Computed values

Task: estimate the r2SCAN meta-GGA result for SrIrAl2 [R-3m].
Answer: interband ε2 (0.5 eV) 0.10, interband ε2 (0.75 eV) 4.3, interband ε2 (1 eV) 18, interband ε2 (1.25 eV) 29, interband ε2 (1.5 eV) 19 and interband ε2 (2 eV) 10

Q: What does r2SCAN meta-GGA give for MgCa$_{2}$Ge$_{2}$ [P4/mbm, no. 127]?
A: The interband ε2 (0.5 eV) is 19, the interband ε2 (0.75 eV) is 16, the interband ε2 (1 eV) is 14, the interband ε2 (1.25 eV) is 18, the interband ε2 (1.5 eV) is 16 and the interband ε2 (2 eV) is 8.3.

Q: What does r2SCAN meta-GGA give for Zn$_{3}$Ni$_{4}$Si [P4/mmm, no. 123]?
A: The interband ε2 (0.5 eV) is 87, the interband ε2 (0.75 eV) is 45, the interband ε2 (1 eV) is 29, the interband ε2 (1.25 eV) is 23, the interband ε2 (1.5 eV) is 17 and the interband ε2 (2 eV) is 12.

Task: estimate the r2SCAN meta-GGA result for ordered Ba$_{0.75}$Ca$_{0.25}$Mg$_{2}$ [R3m, no. 160].
Answer: interband ε2 (0.5 eV) 86, interband ε2 (0.75 eV) 62, interband ε2 (1 eV) 41, interband ε2 (1.25 eV) 22, interband ε2 (1.5 eV) 18 and interband ε2 (2 eV) 7.3

Q: What does r2SCAN meta-GGA give for Ir$_{6}$Hf$_{2}$B [Fm$\bar{3}$m, no. 225]?
A: The interband ε2 (3 eV) is 28 and the interband ε2 (5 eV) is 13.

Task: estimate the r2SCAN meta-GGA result for Al$_{3}$PdIr$_{2}$Zr$_{3}$ [P$\bar{6}$2m, no. 189].
Answer: interband ε2 (0.5 eV) 46, interband ε2 (0.75 eV) 21, interband ε2 (1 eV) 24, interband ε2 (1.25 eV) 29, interband ε2 (1.5 eV) 29 and interband ε2 (2 eV) 26

Task: estimate the r2SCAN meta-GGA result for PbPd$_{6}$Th [P4/mmm, no. 123].
Answer: interband ε2 (0.5 eV) 17, interband ε2 (0.75 eV) 15, interband ε2 (1 eV) 33, interband ε2 (1.25 eV) 29, interband ε2 (1.5 eV) 30 and interband ε2 (2 eV) 24

Task: estimate the r2SCAN meta-GGA result for Al$_{4}$Pt$_{3}$RuY$_{2}$ [P$\bar{4}$m2, no. 115].
Answer: interband ε2 (0.5 eV) 82, interband ε2 (0.75 eV) 34, interband ε2 (1 eV) 35, interband ε2 (1.25 eV) 25, interband ε2 (1.5 eV) 21 and interband ε2 (2 eV) 18

Q: What does r2SCAN meta-GGA give for Ti$_{8}$ON$_{3}$ [C2/m, no. 12]?
A: The interband ε2 (3 eV) is 12 and the interband ε2 (5 eV) is 7.9.

Task: estimate the r2SCAN meta-GGA result for PtPdBa [Imma, no. 74].
Answer: interband ε2 (3 eV) 10 and interband ε2 (5 eV) 7.7

Q: What does r2SCAN meta-GGA give for Ag$_{2}$LaBa [P4/mmm, no. 123]?
A: The interband ε2 (0.5 eV) is 46, the interband ε2 (0.75 eV) is 32, the interband ε2 (1 eV) is 15, the interband ε2 (1.25 eV) is 9.4, the interband ε2 (1.5 eV) is 8.6 and the interband ε2 (2 eV) is 11.

Q: What does r2SCAN meta-GGA give for NiYbB$_{4}$ [Pbam, no. 55]?
A: The interband ε2 (3 eV) is 12 and the interband ε2 (5 eV) is 6.7.

Task: estimate the r2SCAN+rVV10 result for La$_{6}$Si$_{2}$SbTe$_{3}$ [C2/m, no. 12].
Answer: interband ε2 (0.5 eV) 0.36, interband ε2 (0.75 eV) 1.1, interband ε2 (1 eV) 5.9, interband ε2 (1.25 eV) 8.8, interband ε2 (1.5 eV) 9.0 and interband ε2 (2 eV) 6.9

Q: What does r2SCAN meta-GGA give for Ti2TaV2B6 [Cmmm]?
A: The interband ε2 (0.5 eV) is 60, the interband ε2 (0.75 eV) is 47, the interband ε2 (1 eV) is 37, the interband ε2 (1.25 eV) is 30, the interband ε2 (1.5 eV) is 25 and the interband ε2 (2 eV) is 21.

Task: estimate the r2SCAN meta-GGA result for Nb2BSb [P63/mmc].
Answer: interband ε2 (0.5 eV) 46, interband ε2 (0.75 eV) 37, interband ε2 (1 eV) 34, interband ε2 (1.25 eV) 33, interband ε2 (1.5 eV) 31 and interband ε2 (2 eV) 17

Task: estimate the r2SCAN meta-GGA result for Al$_{4}$ZnPd$_{3}$Y$_{2}$ [P$\bar{4}$m2, no. 115].
Answer: interband ε2 (3 eV) 6.2 and interband ε2 (5 eV) 7.3

Q: What does r2SCAN meta-GGA give for AgSc$_{3}$N [P4/mbm, no. 127]?
A: The interband ε2 (3 eV) is 7.4 and the interband ε2 (5 eV) is 7.4.

Q: What does r2SCAN+rVV10 give for AuBaSb [P$\bar{6}$m2, no. 187]?
A: The interband ε2 (3 eV) is 8.2 and the interband ε2 (5 eV) is 6.9.

Q: What does r2SCAN meta-GGA give for Rh$_{5}$RuTa$_{4}$ [P$\bar{1}$, no. 2]?
A: The interband ε2 (3 eV) is 25 and the interband ε2 (5 eV) is 15.

Task: estimate the r2SCAN+rVV10 result for Ga$_{2}$Ni$_{5}$Te$_{4}$ [P$\bar{3}$m1, no. 164].
Answer: interband ε2 (3 eV) 15 and interband ε2 (5 eV) 6.7

Task: estimate the r2SCAN meta-GGA result for Ga$_{2}$Au$_{4}$Ca [I4/mmm, no. 139].
Answer: interband ε2 (0.5 eV) 64, interband ε2 (0.75 eV) 93, interband ε2 (1 eV) 66, interband ε2 (1.25 eV) 41, interband ε2 (1.5 eV) 32 and interband ε2 (2 eV) 17

Task: estimate the r2SCAN meta-GGA result for Al$_{2}$ScSi [I4/mmm, no. 139].
Answer: interband ε2 (0.5 eV) 37, interband ε2 (0.75 eV) 29, interband ε2 (1 eV) 32, interband ε2 (1.25 eV) 29, interband ε2 (1.5 eV) 33 and interband ε2 (2 eV) 29

Q: What does r2SCAN meta-GGA give for AlZn$_{2}$La$_{8}$ [C2/m, no. 12]?
A: The interband ε2 (3 eV) is 9.2 and the interband ε2 (5 eV) is 4.4.

Q: What does r2SCAN meta-GGA give for Sn$_{3}$TiLa [P6$_{3}$/mmc, no. 194]?
A: The interband ε2 (0.5 eV) is 32, the interband ε2 (0.75 eV) is 41, the interband ε2 (1 eV) is 31, the interband ε2 (1.25 eV) is 28, the interband ε2 (1.5 eV) is 23 and the interband ε2 (2 eV) is 31.

Task: estimate the r2SCAN meta-GGA result for Al$_{4}$Au$_{3}$Ca$_{2}$Si [P$\bar{4}$m2, no. 115].
Answer: interband ε2 (3 eV) 12 and interband ε2 (5 eV) 5.0

Task: estimate the r2SCAN meta-GGA result for Ac3Al4Si6 [P-3m1].
Answer: interband ε2 (3 eV) 16 and interband ε2 (5 eV) 9.5

Q: What does r2SCAN meta-GGA give for Al$_{3}$Ga$_{2}$IrSc$_{3}$ [P$\bar{6}$2m, no. 189]?
A: The interband ε2 (3 eV) is 13 and the interband ε2 (5 eV) is 9.9.

Task: estimate the r2SCAN meta-GGA result for Zn$_{8}$Cu$_{4}$Mg [I4/mmm, no. 139].
Answer: interband ε2 (3 eV) 9.9 and interband ε2 (5 eV) 4.0

Q: What does r2SCAN meta-GGA give for ordered BaAu$_{3}$In$_{0.5}$Ga$_{0.5}$ [C2/m, no. 12]?
A: The interband ε2 (3 eV) is 6.1 and the interband ε2 (5 eV) is 4.5.

Q: What does r2SCAN meta-GGA give for rock-salt ErAs?
A: The interband ε2 (0.5 eV) is 1.9, the interband ε2 (0.75 eV) is 0.36, the interband ε2 (1 eV) is 4.6, the interband ε2 (1.25 eV) is 10, the interband ε2 (1.5 eV) is 13 and the interband ε2 (2 eV) is 11.

Task: estimate the r2SCAN meta-GGA result for GaIrRhLa$_{2}$ [P4/nmm, no. 129].
Answer: interband ε2 (3 eV) 14 and interband ε2 (5 eV) 6.9

Q: What does r2SCAN meta-GGA give for CuPt$_{2}$Sr$_{2}$ [Immm, no. 71]?
A: The interband ε2 (3 eV) is 8.5 and the interband ε2 (5 eV) is 6.2.